PdMnAs [No. 216] | DFT (PBE) | unit cell volume (Z = 4) 214.6 Å³
In2GaN3 [Cm] | DFT (PBEsol) | unit cell volume 336.4 Å³ | number of formula units Z 4 | volume per atom 14.02 Å³
Ga₄V₅ [No. 193] | r2SCAN meta-GGA | unit cell volume 257.6 Å³ | number of formula units Z 2 | volume per atom 14.31 Å³
Sb3AsTe3 [R3m] | r2SCAN+rVV10 | unit cell volume (hexagonal axes, 21 atoms) 636.9 Å³ | volume per atom 30.33 Å³
Cu₆NaO₈ [No. 31] | r2SCAN meta-GGA | unit cell volume (Z = 2) 335.4 Å³ | volume per atom 11.18 Å³
AgGeBO₄ [No. 82] | r2SCAN meta-GGA | unit cell volume 167.0 Å³ | number of formula units Z 2 | volume per atom 11.93 Å³
Ca₂Au₂AsBi [No. 156] | OFR2 | unit cell volume 140.5 Å³ | number of formula units Z 1
rock-salt LaS [Fm-3m] | r2SCAN meta-GGA | unit cell volume (Z = 4) 203.6 Å³ | volume per atom 25.45 Å³
AlB2-type chromium diboride | HSE06 hybrid DFT | unit cell volume 23.83 Å³ | number of formula units Z 1
Al₂In₄P₅As [No. 6] | DFT (PBE) | unit cell volume 298.1 Å³ | number of formula units Z 1 | volume per atom 24.84 Å³
C₂₈H₃₄CuN₄O₆ [No. 2] | r2SCAN+rVV10 | unit cell volume (Z = 1) 665.8 Å³
Bi₂PtSr [No. 129] | r2SCAN+rVV10 | unit cell volume 225.3 Å³ | number of atoms in the cell 8 | volume per atom 28.16 Å³
MgZn3Zr4Rh4 [I4mm] | HSEsol | unit cell volume 389.7 Å³ | number of formula units Z 2
MoTiSi₂ [No. 26] | r2SCAN meta-GGA | unit cell volume 114.6 Å³ | number of atoms in the cell 8 | volume per atom 14.32 Å³
Hf₇O₁₁N₂ [No. 1] | DFT (PBE) | unit cell volume 234.0 Å³ | number of atoms in the cell 20 | volume per atom 11.70 Å³
CoBiYO₆ [No. 2] | r2SCAN+U+rVV10 | unit cell volume (36 atoms) 479.9 Å³ | volume per atom 13.33 Å³